DFT results

[r2SCAN+rVV10] K2AuAs (Cmcm): volume = 28.6 Å³/atom
[r2SCAN] 4H-SiC co-doped with Al (10^20.7 cm⁻³) and Ge (10^19.8 cm⁻³) and grown at 2200 °C with an anion share of 1: log10 of the holes per cm³ = 20.70, acceptor level = 0.160 eV, log10 of the solubility per cm³ = 20.65, supersaturation = 0.0480 eV